First-principles data

r2SCAN run on CoGa3Hf4 [Pmm2, #25] finished: worst-axis resistivity scaling figure of merit ρ_0 × λ = 45.9 ×10⁻¹⁶ Ω m²